## SnGeSe$_{4}$ in Cmmm
vdW-DF3-opt2 results
unit cell volume: 309.8 Å³
number of formula units Z: 2

## ZrTi$_{3}$S$_{8}$ in R$\bar{3}$m
hybrid DFT (HSE06) results
unit cell volume (hexagonal axes): 744.5 Å³
number of formula units Z: 3

## Co3CuAl3 in Cm
MACE-MPA-0 (machine-learned potential) results
unit cell volume (14 atoms): 178.4 Å³

## CuCd2GaS4 in I-42m
DFT (r2SCAN) results
unit cell volume (Z = 2): 348.8 Å³

## SrCdIn$_{2}$Ge in I4mm
DFT (r2SCAN) results
unit cell volume: 265.7 Å³
number of formula units Z: 2

## CuPt-ordered InAs$_{0.5}$Sb$_{0.5}$
DFT (PBE) results
unit cell volume (hexagonal axes): 401.8 Å³
number of atoms in the cell: 12
volume per atom: 33.49 Å³

## Zn2TiO4 in Imma
DFT (PBEsol) results
unit cell volume: 300.3 Å³
number of atoms in the cell: 28

## ZrFeAs in P-62m
DFT (LDA) results
unit cell volume: 129.7 Å³
number of atoms in the cell: 9
volume per atom: 14.41 Å³

## InTa2Se4 in Imm2
r2SCAN+rVV10 results
volume of the conventional unit cell (14 atoms): 340.9 Å³
volume per atom: 24.35 Å³

## Be$_{2}$SnSiN$_{4}$ in I$\bar{4}$
DFT (r2SCAN) results
unit cell volume: 153.9 Å³
number of formula units Z: 2

## TiNbCo$_{6}$ in P$\bar{6}$m2
MACE-MPA-0 (machine-learned potential) results
unit cell volume: 96.55 Å³
number of formula units Z: 1
volume per atom: 12.07 Å³

## Tl$_{2}$Pb(SeO$_{4}$)$_{2}$ in R$\bar{3}$m
DFT (r2SCAN) results
cell volume V (hexagonal axes, 39 atoms): 643.1 Å³

## C15 SrPd$_{2}$
DFT (PBE) results
volume of the conventional unit cell: 499.5 Å³
number of atoms in the cell: 24
volume per atom: 20.81 Å³

## Sm$_{2}$ZnAl in P4/mmm
DFT (PBEsol) results
unit cell volume: 96.76 Å³
number of formula units Z: 1
volume per atom: 24.19 Å³

## BaSeCl in C2/m
DFT (r2SCAN) results
unit cell volume (12 atoms): 374.0 Å³

## Na3Cd2PaS6 in C2/m
DFT (r2SCAN) results
cell volume: 523.7 Å³
number of atoms in the cell: 24

## La$_{4}$PTeSe$_{2}$ in P2/m
r2SCAN+rVV10 results
conventional cell volume: 235.4 Å³
number of atoms in the cell: 8

## ScB4N5 in Imm2
DFT (LDA) results
unit cell volume (Z = 2): 139.1 Å³

## Hg$_{2}$CdZnS$_{4}$ in I$\bar{4}$2m
DFT (r2SCAN) results
cell volume V: 385.1 Å³
number of formula units Z: 2

## Hf$_{2}$CN in Pnnm
DFT (LDA) results
volume of the unit cell: 92.68 Å³
number of formula units Z: 2
volume per atom: 11.59 Å³

## Ni6BC2 in P-62m
MACE-MPA-0 (machine-learned potential) results
unit-cell volume: 77.05 Å³
number of formula units Z: 1

## TaRhCo2 in P4/mmm
optB88-vdW results
unit cell volume: 51.72 Å³
number of formula units Z: 1
volume per atom: 12.93 Å³

## In$_{2}$S in P$\bar{3}$m1
hybrid DFT (HSE06) results
unit cell volume: 78.52 Å³
number of formula units Z: 1
volume per atom: 26.17 Å³

## Sc$_{2}$Ru$_{5}$GeB$_{2}$ in P4/mbm
DFT (r2SCAN) results
cell volume V (Z = 2): 260.4 Å³